DFT results

- Si1 Sn1 (space group No. 166): GFN1-xTB (tight binding) unit cell volume (hexagonal axes) 658.3 Å³, number of formula units Z 12
- Cd1 Pb3 Se2 Te2 (space group No. 160): DFT-PBEsol unit cell volume (hexagonal axes, Z = 3) 700.2 Å³
- Mn15 O16 (space group No. 141): r2SCAN+U unit-cell volume 1381 Å³, number of atoms in the cell 124
- Cd3ZnSe4 (space group I-42m): DFT-PBEsol conventional cell volume 423.3 Å³, number of formula units Z 2, volume per atom 26.46 Å³
- MgPd3Pt2 (space group P-3m1): EAM (force field) unit-cell volume 95.87 Å³, number of atoms in the cell 6
- As1 Ni12 Sn3 (space group No. 123): DFT-r2SCAN unit cell volume 195.0 Å³, number of atoms in the cell 16
- As3 Cl2 K1 O4 (space group No. 1): r2SCANh volume of the conventional unit cell 215.3 Å³, number of atoms in the cell 10
- Fe6 Hf1 Sn6 (space group No. 191): DFT-PBEsol (remark: not the ground state) unit cell volume (Z = 1) 211.2 Å³
- fluorite-type PtAl$_{2}$: DFT-PBEsol conventional cell volume 204.7 Å³, number of atoms in the cell 12
- As1 Hg2 I2 (space group No. 2): PET-OMat-S+D3(BJ) (machine-learned potential) unit cell volume (Z = 2) 331.2 Å³, volume per atom 33.12 Å³
- In2Al4AsSb5 (space group P3m1): Hartree-Fock unit cell volume 374.2 Å³, number of atoms in the cell 12
- Br6 Ca1 Cs2 Sr1 (space group No. 225): DFT-r2SCAN cell volume (40 atoms) 1593 Å³